DFT results

* rhombohedral AlNaS₂ in R3m: M11-L (remark: doubtful) m_h* (harmonic average over directions) 1.701 m₀